Computed values

DFT-PBEsol gives KNaCa2Cl2Br4 (#38) a cell volume V of 569.2 Å³, a number of atoms in the cell of 20 and a volume per atom of 28.46 Å³.

DFT-r2SCAN predicts that rock-salt SnSb has a cell volume V (Z = 4) of 230.1 Å³ and a volume per atom of 28.76 Å³.

LAK gives CsMg4Bi3 (#123) a cell volume V (8 atoms) of 281.7 Å³.

DFT-HSE06 gives NaBaTaReO6 (#129) a cell volume V (Z = 2) of 254.4 Å³.

rev-vdW-DF2 gives alpha-SnS a cell volume V (8 atoms) of 197.2 Å³ and a volume per atom of 24.65 Å³.

r2SCAN+D4 predicts that Cu2ZnSiS4 (Pc) has a cell volume V (Z = 2) of 283.4 Å³.

r2SCAN+U gives TiVSbO6 (Pca21) a cell volume V (36 atoms) of 385.9 Å³.

MS0 predicts that 2-MnP4 (#2) has a cell volume V of 144.9 Å³ and a number of formula units Z of 2.

DFT-PBEsol predicts that Li4BaZn4 (#164) has a cell volume V (9 atoms) of 167.3 Å³.

optB86b-vdW gives Cu2In2SnS5 (P1) a cell volume V of 894.0 Å³ and a number of formula units Z of 4.

DFT-r2SCAN gives chalcopyrite CuInSe2 (#122) a cell volume V (Z = 4) of 392.5 Å³ and a volume per atom of 24.53 Å³.

DFT-PBEsol predicts that LiZnP (#216) has a cell volume V (Z = 4) of 183.9 Å³.

DFT (LDA) gives Nb3AlC (#221) a cell volume V of 77.13 Å³ and a number of atoms in the cell of 5.

HSE12 gives Nb2Ni (#140) a cell volume V of 184.5 Å³ and a number of atoms in the cell of 12.

r2SCAN+U+rVV10 predicts that KVHCl2 (#63) has a cell volume V (20 atoms) of 413.8 Å³.

DFT-PBEsol predicts that L12 LaPb3 (Pm-3m) has a cell volume V (Z = 1) of 115.9 Å³.

MACE-MPA-0 (machine-learned potential) predicts that CoPt3Si8 (#221) has a cell volume V (12 atoms) of 186.9 Å³.

DFT-r2SCAN gives B2 NiAl a cell volume V (Z = 1) of 23.44 Å³ and a volume per atom of 11.72 Å³.

r2SCAN+U+rVV10 gives MnInBr3 (Pnma) a cell volume V of 565.6 Å³, a number of formula units Z of 4 and a volume per atom of 28.28 Å³.

DFT-PBE gives Nb2Cr2CN (#99) a cell volume V of 68.39 Å³ and a number of atoms in the cell of 6.

DFT-r2SCAN gives Ga3Cm(BO3)4 (#155) a cell volume V (hexagonal axes, 60 atoms) of 585.6 Å³.

DFT-PBEsol predicts that hcp Au (P63/mmc) has a cell volume V of 34.61 Å³ and a number of atoms in the cell of 2.

r2SCAN+U predicts that K9Ni5Sn5O19 (P1) has a cell volume V of 1010 Å³ and a number of formula units Z of 2.

rev-vdW-DF2 predicts that GeSe (#139) has a cell volume V of 193.4 Å³, a number of formula units Z of 4 and a volume per atom of 24.17 Å³.

DFT-r2SCAN predicts that VPdPtAu (#99) has a cell volume V of 61.48 Å³ and a number of atoms in the cell of 4.

N12 gives CoAu5 (Cmmm) (remark: not the ground state) a cell volume V (Z = 2) of 196.8 Å³.

DFT-r2SCAN gives CaMg3GeN4 (Cm) a cell volume V of 229.9 Å³ and a number of atoms in the cell of 18.

DFT-PBEsol gives YLuNb2O8 (#8) a cell volume V of 357.0 Å³, a number of formula units Z of 2 and a volume per atom of 14.88 Å³.

DFT-PBEsol predicts that Ti4GeSi3 (#11) has a cell volume V of 236.3 Å³ and a number of formula units Z of 2.

DFT-r2SCAN gives Cd2SnS3 (Immm) a cell volume V (12 atoms) of 260.2 Å³.

DFT-r2SCAN gives Ba4Sr2Ca5 (C2/m) a cell volume V of 1189 Å³ and a number of formula units Z of 2.

r2SCAN+D3(BJ) gives Au4As4SeS3 (#1) a cell volume V of 266.3 Å³ and a number of atoms in the cell of 12.